PBEsol run on In6N2PAs3 [P3m1, No. 156] finished: unit cell volume (12 atoms) = 277.3 Å³
r2SCAN run on VRh2Sn [I4/mmm, No. 139] finished: cell volume (8 atoms) = 121.9 Å³
PBE run on PbCaHf2O6 [I-42m, No. 121] finished: cell volume V = 272.1 Å³, number of atoms in the cell = 20
WC run on cubic perovskite lanthanum cobaltate finished: volume of the unit cell (5 atoms) = 54.48 Å³, volume per atom = 10.90 Å³
r²SCAN+rVV10 run on BiI3-type vanadium tribromide finished: volume of the conventional unit cell (hexagonal axes) = 655.2 Å³, number of formula units Z = 6
EAM (force field) run on Fe3PdNi12 [P4/mmm, No. 123] finished: cell volume V = 181.2 Å³, number of atoms in the cell = 16, volume per atom = 11.32 Å³
PET-OMAD-S (machine-learned potential) run on ZrAg2Zn [Fm-3m, No. 225] finished: unit cell volume (Z = 4) = 274.7 Å³, volume per atom = 17.17 Å³
r2SCAN run on Zr2GeN [P63/mmc, No. 194] finished: unit cell volume = 126.9 Å³, number of formula units Z = 2, volume per atom = 15.86 Å³
r2SCAN run on BaSrTiTcO6 [F-43m, No. 216] finished: cell volume (Z = 4) = 503.2 Å³, volume per atom = 12.58 Å³
r²SCAN+rVV10 run on Sr2Pb3F10 [R-3m, No. 166] finished: unit cell volume (hexagonal axes) = 747.9 Å³, number of formula units Z = 3, volume per atom = 16.62 Å³
PBEsol run on Rh2AlSi2 [P-3m1, No. 164] finished: cell volume V = 71.68 Å³, number of atoms in the cell = 5
r²SCAN+rVV10+SOC run on MgCdPt2In2 [P-4m2, No. 115] finished: conventional cell volume = 126.3 Å³, number of atoms in the cell = 6
r2SCAN run on BaTeO4 [I41/a] finished: unit cell volume = 409.0 Å³, number of formula units Z = 4, volume per atom = 17.04 Å³
MACE-MPA-0 (machine-learned potential) run on ScTiVIr2 [I-4m2, No. 119] (remark: doubtful: it relaxed to a cell whose proportions differ from the given one's by over 8%) finished: conventional cell volume (Z = 2) = 178.7 Å³
r2SCAN run on Gd2Pt [Pnma, No. 62] finished: volume of the unit cell (12 atoms) = 308.6 Å³
vdW-DF2 run on V4Mo5 [C2/m, No. 12] finished: unit cell volume (18 atoms) = 279.7 Å³
HSEsol run on RbO3 [P21/c] finished: conventional cell volume = 281.0 Å³, number of formula units Z = 4, volume per atom = 17.56 Å³
PBEsol run on CdZn6Se7 [R3m, No. 160] finished: cell volume V (hexagonal axes) = 970.9 Å³, number of atoms in the cell = 42, volume per atom = 23.12 Å³
r2SCAN run on CaHf3N4 [Cmmm, No. 65] finished: volume of the conventional unit cell (16 atoms) = 193.0 Å³, volume per atom = 12.06 Å³
rev-vdW-DF2 run on HfTi3MoSe10 [P3m1, No. 156] finished: conventional cell volume (Z = 1) = 325.7 Å³
PBE+D3 run on Bi [Fmmm] finished: volume of the unit cell (8 atoms) = 270.0 Å³, volume per atom = 33.76 Å³
PBEsol run on Ca2MgN6C6O6 [R-3, No. 148] finished: unit cell volume (hexagonal axes, 63 atoms) = 627.6 Å³
PBE0 run on Li3PSe4 [Pmn21] finished: conventional cell volume = 370.5 Å³, number of atoms in the cell = 16, volume per atom = 23.16 Å³
LDA run on AuSbAsCl [P3m1] finished: cell volume = 261.5 Å³, number of atoms in the cell = 12
r2SCAN run on Ag2CdSiSe3S [Cm] finished: unit cell volume (Z = 2) = 396.3 Å³
r2SCAN run on HfPtGe [Pnma, No. 62] finished: unit cell volume (12 atoms) = 201.5 Å³, volume per atom = 16.79 Å³
PBEsol run on ScTa3C3 [Cmcm] finished: volume of the unit cell = 352.5 Å³, number of formula units Z = 4
PBE+D3(BJ) run on lithium iodide [Fm-3m, No. 225] finished: cell volume = 205.1 Å³, number of formula units Z = 4
PBEsol run on W2MoCrN4 [P-6m2, No. 187] finished: volume of the unit cell (Z = 1) = 75.43 Å³
r²SCAN+rVV10 run on RbIn3Br4 [Pmmn, No. 59] finished: unit cell volume (16 atoms) = 532.0 Å³
r²SCAN-L run on B1 zirconium(IV) carbide finished: volume of the unit cell (8 atoms) = 104.3 Å³
PBE run on Ba2ZnPBi [Ima2, No. 46] finished: volume of the unit cell = 674.4 Å³, number of formula units Z = 4, volume per atom = 33.72 Å³